Calculated properties

Compound	Symmetry	Theory	Density of electronic states g(E) within roughly 0.2 eV on either side of the Fermi level [states/eV per atom]	DOS spin polarization near EF [%]	Shear modulus (VRH average) [GPa]	Young's modulus E in the Hill approximation [GPa]	Elastic modulus C11 [GPa]	Elastic modulus C12 [GPa]
MnNi3Ga2	P-3m1	PBEsol	0.591	-26.20	51.21	140.1	297.1	139.8